Calculated properties

## AgSrP (space group #187)
r2SCAN results
energy of formation: -0.84 eV per atom

## Zn₃Au₂Pd₄ (space group #12)
r2SCAN results
plasma frequency: 6.67 eV
rms Fermi velocity: 8.97 ×10⁵ m/s
resistivity times mean free path: 10.3 ×10⁻¹⁶ Ω m²
lowest plasma frequency: 6.36 eV
highest plasma frequency: 6.94 eV
resistivity times mean free path along best axis: 9.48 ×10⁻¹⁶ Ω m²

## Ag₃₂NbY₃₁ (space group #229)
r2SCAN results
volume: 23.6 Å³ per atom

## Mo₃Ru (space group #11)
rSCAN results
remark: doubtful: it includes the strain energy of another functional's geometry
energy of formation: 0.24 eV per atom

## C₆O₂F₄ (space group #14)
HSE06 results
theoretical least direct gap: 2.77 eV
theoretical band gap with spin-orbit coupling: 2.74 eV

## Sc₈SiAs₃Te₄ (space group #166), neutral As vacancy (V_As), supercell size: 32 atoms, reference: pure elements
PET-OMat-S (machine-learned potential) results
defect formation energy: 3.73 eV

## Zn₂Pt₂AgLa (space group #66)
PBEsol results
remark: doubtful
density of states within about 0.4 eV of the Fermi level: 0.433 states/eV per atom

## K2SnO3 (space group Pnma)
r2SCAN results
remark: without LO-TO splitting
top optical phonon: 696 cm⁻¹

## CuNaSe₂ (space group #58)
r2SCAN shifted to the HSE06 gap results
onset of direct absorption at 10 per μm: 1.52 eV
direct absorption at 589 nm: 40 per μm
efficiency of an ideal solar cell 0.5 μm thick by direct absorption: 17.3 %

## Sn₃AuCa₃Ge₂ (space group #189), (101̄0) facet, slab thickness = 19.6 Å
rev-vdW-DF2 results
density of states within about 0.2 eV of the Fermi level: 0.377 states/eV per atom

## SnAl₂As₂ (space group #156)
r2SCAN+rVV10 results
density: 4.49 g/cm³
energy above competing phases: 38 meV/atom
cohesive energy: 3.86 eV/atom
states at Fermi level: 0.11 per eV per atom

## Ni₂ZnO₄ (space group #88), (110) facet
r2SCAN results
surface ionization energy: 5.35 eV